Within DFT-r2SCAN, tetragonal Ir₂TiIn in #123 is found to have a compression modulus of 206 GPa.
Within DFT-r2SCAN, hexagonal ScAlSi in #189 is found to have a compression modulus of 102 GPa.
Within r²SCAN+U, Pb2ZnMoO6 in Imm2 is found to have a compression modulus of 61 GPa.
rhombohedral RbNaLiP in #160 was studied in PET-OMat-S (machine-learned potential), where its compression modulus equals 15 GPa.